| compound | space group | case | theory | remark | result | experiment |
|---|---|---|---|---|---|---|
| SrCaIrGaO$_{6}$ | Cm, #8 | - | DFT (r2SCAN) | doubtful: two programs disagree under PBEsol | density of electronic states g(E) within roughly 0.2 eV on either side of the Fermi level 0.355 states/eV per atom; spin polarization near E$_{F}$ -98.04 % | - |
| AuLi2 | Pnma | - | DFT (r2SCAN) | - | density of electronic states g(E) within roughly 0.4 eV on either side of the Fermi level 0.297 states/eV per atom; relative energy E$_{rel}$ (reference: Immm structure) 2.16 meV per atom | - |
| SrLuZn$_{2}$Si$_{2}$ | P$\bar{3}$m1, #164 | - | DFT-PBEsol | - | bulk modulus K 72 GPa | - |
| YAuO$_{2}$ | R$\bar{3}$m, #166 | p-type carriers | r²SCAN with spin–orbit coupling | - | (S²σ/τ)_max at room temperature 51 ×10¹⁰ W/(m K² s); (S²σ/τ)_max at T = 600 K 89 ×10¹⁰ W/(m K² s); (S²σ/τ)_max at T = 900 K 100 ×10¹⁰ W/(m K² s) | - |
| Mn$_{2}$Fe$_{2}$HfZrSi$_{4}$ | C222, #21 | applied [010]–[001] shear of +5.4% | AM05 | - | density of electronic states g(E) within roughly 0.2 eV on either side of the Fermi level 0.728 states/eV per atom; spin polarization near E$_{F}$ -32.45 %; largest on-site spin moment 2.255 μB | - |
| Hf3SiO8 | P-43m | - | DFT (r2SCAN) | - | energy to create one oxygen vacancy on a crystal facet 5.53 eV | - |
| Sr$_{2}$SnN | Cmcm, #63 | - | r²SCAN+rVV10 | - | imaginary dielectric function ε$_{2}$ (interband only) at 0.5 eV 5.4; imaginary dielectric function ε$_{2}$ (interband only) at 0.75 eV 11; imaginary dielectric function ε$_{2}$ (interband only) at 1 eV 8.0; imaginary dielectric function ε$_{2}$ (interband only) at 1.25 eV 5.4; imaginary dielectric function ε$_{2}$ (interband only) at 1.5 eV 6.9; imaginary dielectric function ε$_{2}$ (interband only) at 2 eV 8.1 | - |
| Bi2OF4 | C2/c | - | r²SCAN+rVV10 | - | energy above the ground-state hull 0.0 meV per atom; cohesive energy per atom 4.04 eV atom⁻¹; calculated density 8.85 g/cm³; formation energy E$_{f}$ calculated with spin–orbit coupling (SOC) -2.246 eV atom⁻¹ | - |
| Pt$_{3}$Sn$_{2}$Sb | Cmcm, #63 | neutral missing tin atom, at the Sn-rich extreme | DFT (r2SCAN) | - | formation energy E$_{f}$ 2.0 eV | - |
| SrMnSi$_{2}$O$_{6}$ | C2/c, #15 | - | r²SCAN+U | - | shortest Si–O distance 1.59 Å; shortest Mn–O distance 2.16 Å; shortest Sr–O distance 2.51 Å | - |
| Y$_{3}$Ni$_{2}$Zn | P4/mmm, #123 | - | DFT (r2SCAN) | - | principal EFG component V$_{zz}$ at the Ni site 0.24 ×10²¹ V/m²; Ni-site field-gradient asymmetry parameter 0.00; magnitude of e²qQ/h at the Ni site 0.948 MHz; highest nuclear quadrupole resonance frequency of nickel 0.474 MHz; principal EFG component V$_{zz}$ at the Zn site 0.75 ×10²¹ V/m²; Zn-site field-gradient asymmetry parameter 0.00 | - |
| Sr$_{2}$Nb$_{5}$O$_{9}$ | P4/mmm, #123 | - | PBEsol+DMFT at 600 K, paramagnetic | - | mass renormalisation factor within DMFT 1.14; Sommerfeld constant per formula unit calculated within DMFT 11.8 mJ/(mol K²); DMFT local moment μ$_{loc}$ (instantaneous) 1.547 μB; DMFT persistent local moment 0.12 μB; E$_{g}$ (DMFT, paramagnetic) 0.0 eV | - |
| TaRh$_{2}$Al | I4/mmm, #139 | - | optPBE-vdW | - | density of electronic states g(E) within roughly 0.2 eV on either side of the Fermi level 0.468 states/eV per atom; mean magnitude of the group velocity on the Fermi surface 3.592 10⁵ m/s; Drude plasma energy ħω_p averaged over directions 3.675 eV; ω$_{p}$ (basal plane) 3.013 eV; ħω_p,c 4.728 eV; (ρλ)_avg over directions 17.66 10⁻¹⁶ Ω m² | - |
| MoSe$_{2}$ | P$\bar{6}$m2, #187 | - | r²SCAN+rVV10 | elastically unstable | 11 component of the elastic stiffness tensor in Voigt notation 169 GPa; 12 component of the elastic stiffness tensor in Voigt notation 40.2 GPa; 13 component of the elastic stiffness tensor in Voigt notation 5.6 GPa; 33 component of the elastic stiffness tensor in Voigt notation 34.7 GPa; 44 component of the elastic stiffness tensor in Voigt notation -7.5 GPa | - |
| NiCo(TeO$_{3}$)$_{2}$ | C2, #5 | - | r²SCAN+U | - | F$_{vib}$ including zero-point energy at 50 K 61 meV per atom; F$_{vib}$ including zero-point energy at 100 K 59 meV per atom; F$_{vib}$ including zero-point energy at 200 K 47 meV per atom; F$_{vib}$ including zero-point energy at 298 K 27 meV per atom; F$_{vib}$ including zero-point energy at 600 K -71 meV per atom; F$_{vib}$ including zero-point energy at 1000 K -257 meV per atom | - |
| LaAu$_{2}$GeSb | P4/nmm, #129 | - | DFT (r2SCAN) | - | enthalpy of formation -0.6 eV atom⁻¹ | - |
| tetragonal Mo$_{5}$Si$_{3}$ | - | - | DFT (r2SCAN) | - | calculated density 8.23 g/cm³; decomposition energy ΔE$_{d}$ (compound minus competing phases) -28 meV per atom; cohesive energy per atom 5.67 eV atom⁻¹; density of states at the Fermi level 0.50 per eV per atom | density 8.24 g/cm³ (tetragonal) |
| C15 CsBi$_{2}$ | - | - | r²SCAN+rVV10 | - | enthalpy of formation -0.4 eV atom⁻¹ | - |
| Li2Cu2HfS4 | C2/m | - | DFT (r2SCAN) | - | energy spacing of the two uppermost valence bands 0.16 eV | - |
| ScCrB$_{4}$ | Pbam, #55 | - | DFT (r2SCAN) | - | resistivity–mean free path product along the worst axis 261 ×10⁻¹⁶ Ω m² | - |
| LaPt$_{3}$Ga$_{6}$ | P2$_{1}$/m, #11 | - | DFT (r2SCAN) | - | ħω_p 4.01 eV; √⟨v_F²⟩ 5.84 ×10⁵ m/s; ρλ 19.1 ×10⁻¹⁶ Ω m²; minimum plasma frequency 2.39 eV; plasma frequency along the direction where it is highest 5.62 eV; product of resistivity and electron mean free path along the most favourable axis 10.0 ×10⁻¹⁶ Ω m² | - |
| HfCo$_{4}$Ge$_{2}$ | P4$_{2}$/mnm, #136 | - | DFT (r2SCAN) | - | magnetisation μ$_{0M}$ 0.79 T; spin polarization at E$_{F}$ -27 % | - |
| MgSc$_{3}$CO$_{3}$ | Pm$\bar{3}$m, #221 | - | DFT (r2SCAN) | - | magnetic moment 0.0 μB per atom | - |
| KNiAsCl$_{6}$ | P312, #149 | - | r²SCAN+U+rVV10 | - | hole eff. mass (ab plane) 13 m₀; m$_{h}$* (∥ c) 8.3 m₀ | - |